Bi$_{5}$In$_{2}$O$_{12}$ (space group C2/m) by r²SCAN → conventional cell volume (Z = 2) 549.9 Å³, volume per atom 14.47 Å³
LiIrF$_{6}$ (space group R$\bar{3}$m) by GGA-PBEsol → conventional cell volume (hexagonal axes) 309.5 Å³, number of formula units Z 3
Ta2Pt3 (space group I4/mmm) by HSE → conventional cell volume (Z = 2) 164.3 Å³, volume per atom 16.43 Å³
LaCu$_{2}$GeP (space group P4/nmm) by r²SCAN → conventional cell volume (10 atoms) 172.2 Å³, volume per atom 17.22 Å³
delta-caesium lead triiodide (space group Pnma) by GGA-PBEsol → conventional cell volume 876.7 Å³, number of formula units Z 4
Lu$_{3}$ScO$_{6}$ (space group Ia$\bar{3}$) by r²SCAN → conventional cell volume 1070 Å³, number of formula units Z 8, volume per atom 13.38 Å³
TaNi (space group P4/mmm) by r2SCAN+rVV10 → conventional cell volume (2 atoms) 27.80 Å³
nickel monogermanide (space group P4/nmm) by SCAN+rVV10 → conventional cell volume 50.39 Å³, number of formula units Z 2, volume per atom 12.60 Å³